First-principles data

formula & symmetry & system & method & remark & result \\
\hline
SrHfGe2O7 & C2 & - & DFT (r2SCAN) & - & electron density of states mass 0.45 m_e; effective density of conduction states at 300 K 7.5e+18 per cm³; distance to the next conduction band 1.54 eV; hole mass 3.0 m_e; hole density of states mass 3.9 m_e; effective density of valence states at 300 K 2e+20 per cm³ \\
Bi$_2$GeO$_5$ & #36 & - & hybrid DFT (HSE06) & - & net magnetic moment 0.00 μB per atom \\
LiPu$_4$F$_{10}$ & #2 & - & r2SCAN+U & - & states at the Fermi level per eV per atom of its element (Pu 6d) 0.037; states at the Fermi level per eV per atom of its element (Pu 5f) 2.65; states at the Fermi level per eV per atom of its element (F 2p) 0.022 \\
orthorhombic Cu$_2$SnTe$_3$(010) on a cubic MgPd(110) substrate & - & - & r2SCAN+rVV10 & - & work of separation 1.20 J/m²; shortest distance across 2.62 Å; contact potential 0.475 eV \\
Ba$_6$Te$_3$SeS$_2$ & #12 & F-for-Te substitution, site 4g at 0 0.34 0 & hybrid DFT (HSE06) & - & transition level above valence band (+1/0) 2.31 eV; transition level below conduction band (+1/0) 0.04 eV \\
CuInAl$_4$S$_8$ & #160 & - & DFT (r2SCAN) & - & field gradient Vzz (Cu) -0.49 ×10²¹ V/m²; field gradient's asymmetry (Cu) 0.00; quadrupole coupling size (Cu) 2.58 MHz; highest NQR line (Cu) 1.29 MHz; field gradient Vzz (In) 0.043 ×10²¹ V/m²; field gradient's asymmetry (In) 0.00 \\
Sc3Pt2Ga3 & P-62m & - & DFT (r2SCAN) & - & calculated band gap 0.00 eV \\
Na2NiO2 & R-3m & - & DFT-PBEsol & - & lowest optical phonon at the zone centre (negative if imaginary) 117.3 cm⁻¹ \\
KScCl$_2$F$_2$ & #123 & - & DFT (r2SCAN) & - & mean electron effective mass 2.40 electron masses \\
Rb$_2$U$_3$O$_8$(IO$_3$)$_4$ & #2 & - & DFT (r2SCAN) & - & r2SCAN gap without the coupling 2.36 eV \\
SrRhTeO$_6$ & #149 & - & r2SCAN and HSE06 & signs depend on the cell's orientation & piezoelectric stress coefficient (e14) -0.03 C/m²; piezoelectric stress coefficient (e22) -0.18 C/m² \\
BSeCl & C2/m & - & r2SCAN+rVV10 & - & energy above hull 58 meV/atom; cohesive energy 4.01 eV/atom; density 2.90 g/cm³ \\
CsBe$_4$As$_2$P & #12 & - & SevenNet-0 (machine-learned potential) & - & shear modulus (Hill average) 20.15 GPa; Young's modulus (Hill average) 52.06 GPa; elastic constant C11 69.03 GPa; elastic constant C12 29.56 GPa; elastic constant C13 23.08 GPa; elastic constant C33 86.39 GPa \\
LaMg4Ni & Pmma & - & DFT (r2SCAN) & - & elastic constant (C11) 54.2 GPa; elastic constant (C12) 48.7 GPa; elastic constant (C13) 34.9 GPa; elastic constant (C22) 55.4 GPa; elastic constant (C23) 38.4 GPa; elastic constant (C33) 71.5 GPa \\
ZrIr$_{0.5}$Mn$_{0.5}$Ge & #62 & substitutionally disordered alloy & DFT (r2SCAN) & - & mean sizes of spin moments in atomic spheres (Zr) 0.11 μB; mean sizes of spin moments in atomic spheres (Mn) 3.40 μB \\
Ca$_4$PdCu & #15 & - & DFT (r2SCAN) & - & resistivity times mean free path along worst axis 32.2 ×10⁻¹⁶ Ω m² \\
Ag$_2$SnF$_6$ & #162 & - & HSE06+BSE & - & binding energy of the lowest direct exciton 1.237 eV \\
Bi4FeAl7O18 & P2 & - & r2SCAN+U and HSE06 & - & static dielectric constant 13.2 \\
Mn$_2$ZrSnO$_6$ & #146 & - & r2SCAN+U & - & net magnetic moment 0.00 μB per atom \\
ScRh$_5$In$_4$ & #123 & - & DFT (r2SCAN) & elastically unstable & elastic constant (C11) 170 GPa; elastic constant (C12) 202 GPa; elastic constant (C13) 130 GPa; elastic constant (C33) 246 GPa; elastic constant (C44) 82.2 GPa; elastic constant (C66) 88.7 GPa \\
Cs$_6$PdSb$_2$ & #166 & - & hybrid DFT (HSE06) & - & calculated least direct gap 0.74 eV; calculated band gap with spin-orbit coupling 0.37 eV; calculated least direct gap with spin-orbit coupling 0.58 eV \\
a-(ZnO)$_{0.816}$(Ga$_2$O$_3$)$_{0.078}$(In$_2$O$_3$)$_{0.039}$(SnO$_2$)$_{0.067}$ & - & - & DFT (r2SCAN) & a learned potential made the glass & static dielectric constant 12.934 \\
Fe$_4$GeO$_8$ & #12 & - & r2SCAN+U & - & elastic constant (C46) 2.2 GPa \\
In$_3$GaS$_4$Te$_2$ & #1 & - & hybrid DFT (HSE06) & - & formation energy -0.58 eV per atom \\